Computed values

At the r2SCAN meta-GGA level, SrZr2Pt2 (No. 139) shows a formation enthalpy of -0.90 eV per atom.
According to r2SCAN meta-GGA, Hg2SnSiSb4 (No. 82) has a formation enthalpy of 0.06 eV per atom.